First-principles data

[r²SCAN+D3(BJ)] triclinic ordered BiI0.5Br2.5 (space group P1, #1): average distance d_avg from I to the 2 nearest atoms = 3.054 Å